Simulation summary

## Tl3La2ScS6 in C2/m
DFT-HSE06 results
calculated smallest direct gap: 2.46 eV
calculated energy gap including spin-orbit interaction: 2.02 eV
calculated lowest direct bandgap including spin-orbit interaction: 2.31 eV